With GFN1-xTB (tight binding), we obtain for HfTi₅N₆ (C2/m, monoclinic) a unit cell volume (24 atoms) of 222.7 Å³.
Calculations on KCrH₃ (Pm3̄m, cubic) with r²SCAN yield a unit-cell volume of 58.70 Å³ and a number of formula units Z of 1.
Calculations on FeIn₄Si₅ (P6₃/mmc, hexagonal) with r²SCAN yield a volume of the unit cell (Z = 2) of 395.2 Å³.
Calculations on HfSiC2 (P3m1) with MACE-MPA-0 (machine-learned potential) (remark: doubtful: it relaxed to a cell whose proportions differ from the given one's by over 8%) yield a unit cell volume of 52.10 Å³ and a number of atoms in the cell of 4.
Calculations on B20 RhSn with GGA-PBEsol yield a unit cell volume of 134.8 Å³, a number of atoms in the cell of 8 and a volume per atom of 16.86 Å³.
Calculations on Zr₃SiO₈ (Immm, orthorhombic) with MACE-MPA-0 (machine-learned potential) yield a volume of the unit cell (Z = 2) of 286.0 Å³ and a volume per atom of 11.92 Å³.
With r²SCAN, we obtain for spinel MgSc2Se4 (Fd-3m) a cell volume of 1393 Å³ and a number of atoms in the cell of 56.
Calculations on Au7Ni2 (P-31m) with SevenNet-l3i5 (machine-learned potential) yield a cell volume of 152.9 Å³ and a number of formula units Z of 1.
With GFN1-xTB (tight binding), we obtain for WS₂ (P2₁/c, monoclinic) a unit cell volume of 204.7 Å³ and a number of atoms in the cell of 12.
Calculations on AlN with GGA-PBE yield a volume of the unit cell (Z = 2) of 42.48 Å³ and a volume per atom of 10.62 Å³.
Calculations on Ga5P3As2 (Imm2) with PET-MAD-S 1.6+D3(BJ) (machine-learned potential) yield a unit-cell volume (20 atoms) of 417.7 Å³.
Calculations on Pt3Cd (Pm-3m) with HSE yield a conventional cell volume of 63.80 Å³, a number of atoms in the cell of 4 and a volume per atom of 15.95 Å³.
With GFN1-xTB (tight binding), we obtain for Ti₂CN (Pmm2, orthorhombic) a cell volume V of 114.4 Å³ and a number of formula units Z of 3.
With r2SCAN+U, we obtain for Ce4CBr4Cl (C2/m) a unit-cell volume (20 atoms) of 580.4 Å³ and a volume per atom of 29.02 Å³.
With GFN1-xTB (tight binding), we obtain for ordered Sn₀.₅Ge₀.₁₂₅Si₀.₃₇₅ (Cm, monoclinic) a unit cell volume of 443.2 Å³ and a number of atoms in the cell of 16.
With r2SCAN+rVV10, we obtain for Rb₂MgPu₂Se₆ (C2/m, monoclinic) a unit-cell volume (Z = 2) of 700.3 Å³.
With GFN1-xTB (tight binding), we obtain for CGeSi₁₄ (P4̄2m, tetragonal) a cell volume V of 327.6 Å³ and a number of atoms in the cell of 16.
With HSE, we obtain for CsSmGeSe₄ (P2₁2₁2₁, orthorhombic) a volume of the unit cell (Z = 4) of 912.8 Å³.
Calculations on Mn₂CoPb₃ (Cmmm, orthorhombic) with r²SCAN yield a unit cell volume (12 atoms) of 264.5 Å³ and a volume per atom of 22.04 Å³.
Calculations on Cu₂Mo₂O₇ (P1̄, triclinic) with r2SCAN+U yield a conventional cell volume (Z = 2) of 268.6 Å³.
With SG4, we obtain for Y3AlTe6 (R-3) a conventional cell volume (hexagonal axes, 30 atoms) of 914.1 Å³.
Calculations on Tm₄Rh₇Ge₆ (Im3̄m, cubic) with r²SCAN yield a cell volume V of 567.1 Å³ and a number of formula units Z of 2.
With GGA-PBEsol, we obtain for Ca₂V₂O₇ (C2/m, monoclinic) a unit cell volume of 321.5 Å³ and a number of atoms in the cell of 22.
With GGA-PBEsol, we obtain for Cr4Sn2CN (P-3m1) a unit-cell volume of 99.27 Å³ and a number of formula units Z of 1.
Calculations on IrMnTe₄ (P2/m, monoclinic) with r2SCAN+rVV10 yield a cell volume V (Z = 1) of 152.1 Å³ and a volume per atom of 25.35 Å³.
With MACE-MPA-0 (machine-learned potential), we obtain for Ag2InBSe4 (I-4) a unit-cell volume of 388.0 Å³, a number of formula units Z of 2 and a volume per atom of 24.25 Å³.
With GGA-PBEsol, we obtain for WZ GaAs a unit cell volume of 90.75 Å³ and a number of atoms in the cell of 4.
Calculations on gamma-Ag₃SI with rev-vdW-DF2 yield a volume of the unit cell (hexagonal axes, 15 atoms) of 347.6 Å³ and a volume per atom of 23.17 Å³.
With GGA-PBE, we obtain for ordered In₀.₅Ga₀.₂₅Al₀.₂₅P (Amm2, orthorhombic) a unit-cell volume (16 atoms) of 376.0 Å³.
With HSE06+D3, we obtain for BiSb₃Se₆ (R3m, rhombohedral) a cell volume V (hexagonal axes) of 779.1 Å³, a number of atoms in the cell of 30 and a volume per atom of 25.97 Å³.
With GGA-PBE, we obtain for SnGeSi₂O₈ (P1, triclinic) a volume of the conventional unit cell of 209.1 Å³ and a number of formula units Z of 1.
Calculations on tetragonal CsO2 (I4/mmm) with rVV10 yield a unit cell volume of 136.4 Å³ and a number of formula units Z of 2.